Gd3CuO6 (space group #36)
functional: HSE06
computed E_gap: 1.94 eV

MnCo3C (space group Pm-3m)
functional: r²SCAN
R at λ = 450 nm: 51 %
R at λ = 550 nm: 55 %
R at λ = 633 nm: 51 %
R at λ = 650 nm: 49 %

wurtzite-stannite Ag2HgSnSe4, hole transport
functional: r2SCAN+SOC
remark: The undoped crystal's own electrons and holes change the coefficient by 10 μV/K or more up to 10¹⁹ per cm³ at 300 K, up to 10²⁰ at 600 K and up to 10²⁰ at 900 K, and the second set's often at heavier doping and lower temperature too. Those values, of which some even have their sign reversed, hang on the gap, and on giving electrons and holes the same relaxation time. r2SCAN usually makes a gap too narrow. HSE06 gives these bands a gap of 0.41 eV
Seebeck coefficient α for a doping density of 1e+18/cm³ at 600 K: -48 uV/K
Seebeck coefficient α for a doping density of 1e+19/cm³ at 600 K: 25 uV/K
Seebeck coefficient α for a doping density of 1e+20/cm³ at 600 K: 159 uV/K
Seebeck coefficient α for a doping density of 1e+21/cm³ at 600 K: 93 uV/K

CrMnRhGe (space group #216)
functional: r²SCAN
ρ: 8.56 g cm⁻³

yttrium orthoscandate (space group #74)
functional: r2SCAN+D3(BJ)-ATM
remark: without LO-TO splitting
top zone-centre optical mode: 711 cm⁻¹

InSn3Sb (space group #12)
functional: r2SCAN+rVV10
bulk modulus: 43 GPa

Ni3Zn (space group Pm-3m), on the lattice of Ni3Al
functional: HSE06
softest optical mode frequency at q = 0 (negative if unstable): 188.4 cm⁻¹

MgHgSn2P4 (space group #82), P vacancy
functional: HSE06
(0/1+) thermodynamic transition level above the valence band edge: 0.65 eV
(0/1+) thermodynamic transition level below the conduction band edge: 0.70 eV
(1-/0) thermodynamic transition level above the valence band edge: 0.90 eV
(1-/0) thermodynamic transition level below the conduction band edge: 0.45 eV

TmHg3 (space group #194)
functional: r²SCAN
second-order elastic constant C11: 89.5 GPa
second-order elastic constant C12: 68.4 GPa
second-order elastic constant C13: 54.9 GPa
second-order elastic constant C33: 120 GPa
second-order elastic constant C44: 20.4 GPa

Pt2PdZn4 (space group #139), neutral Pd vacancy, supercell of 28 atoms
functional: vdW-DF-cx
N(E) within ~0.4 eV of EF: 0.266 states/eV per atom

ZnS2C2O6F6 (space group #148), 2D form, 1 layer thick
functional: HSE06+D3
mean distance to the closest neighbouring atom: 1.426 Å
thickness d from the bottommost to the topmost atom: 7.789 Å
unit cell dimension a: 4.957 Å

SrCa5S6 (space group #12), Ca vacancy, 4g site at (0, 0.33, 0)
functional: r2SCAN with HSE06 band edges
zero-phonon line energy E_ZPL for capture of an electron by the defect with charge -1: 2.58 eV
reorganization energy for electron capture by the q = -1 defect: 0.49 eV
mean energy of the phonons coupled to electron capture by a center of charge -1: 30 meV
Huang–Rhys factor S (lower bound, electron capture, q = -1): 16.7
classical barrier for nonradiative electron capture in the -1 charge state: 2.20 eV
Eem (radiative e⁻ capture, initial charge -1): 2.08 eV

NaIn2GaF6 (space group Fm-3m), neutral Ga-on-Na antisite, 40-atom cell
functional: r2SCANh
computed maximum gap around the Fermi energy: 3.249 eV
computed HOMO-LUMO energy gap ΔEHL: 3.249 eV

AgSn2Sb3 (space group Cc), (110) surface
functional: r2SCAN+rVV10
surface energy γ: 0.56 J/m^2

bismuth sulphate (space group #15)
functional: HSE06
HSE06 bulk modulus: 17 GPa
HSE06 shear modulus G: 20 GPa
HSE06 Young's modulus: 44 GPa

CsDyZnSe3 (space group #63), As atom occupying a Se lattice site
functional: the study of a defect (r2SCAN, against HSE06's band edges, with one trapped carrier's self-interaction removed)
mid-gap defect formation energy in the most favourable chemical-potential limit: 0.28 eV

MgLaPt (space group #129)
functional: r2SCAN+SOC
ΔHf: -0.90 eV per atom

K2CoPd2O6 (space group #12)
functional: r2SCAN+U
paramagnetic Curie temperature θp: -1.1 K

Rh2CuGa (space group #225)
functional: LDA+SOC
softest optical mode frequency at q = 0 (negative if unstable): 178.6 cm⁻¹

Rb3K2PuO6 (space group C2/m)
functional: r2SCAN+U
average Bader volume of Rb: 25.8 Å3
average Bader volume of K: 19.3 Å3
average Bader volume of Pu: 13.3 Å3
average Bader volume of O: 16.5 Å3

SrGaAlSe4 (space group #125)
functional: HSE06
optical permittivity ε_opt: 5.40
refractive index n: 2.32
optical anisotropy Δn: 0.236
normal-incidence reflectivity from ε∞: 0.159
electronic polarizability αe: 26.3 Å³ per formula unit

Sr2Cu2TeO6Br2 (space group #14)
functional: r²SCAN
rms vibrational amplitude of Te in the a direction at 298 K: 0.085 Å
Te rms displacement from equilibrium along b, ⟨u_b²⟩^(1/2), at 298 K: 0.057 Å
root-mean-square displacement of tellurium along the c axis at 298 K: 0.063 Å
rms vibrational amplitude of Br in the a direction at 298 K: 0.117 Å
Br rms displacement from equilibrium along b, ⟨u_b²⟩^(1/2), at 298 K: 0.116 Å
root-mean-square displacement of bromine along the c axis at 298 K: 0.165 Å

Mo2CoPt (space group #25)
functional: r²SCAN
Bader partial charge averaged over Mo sites: 0.62 e
Bader partial charge averaged over Co sites: -0.19 e
Bader partial charge averaged over Pt sites: -1.05 e

Pt3Al4Si4(130) surface (space group #72)
functional: r²SCAN
surface energy γ: 1.06 J/m^2